First-principles data

Compound & Space group & Theory & Average Bader volume of Pb [Å3] & Average Bader volume of Fe [Å3] & Average Bader volume of B [Å3] & Average Bader volume of O [Å3] \\
\hline
PbFe(BO3)2 & R-3 & r²SCAN+U & 17.2 & 7.5 & 1.6 & 13.3 \\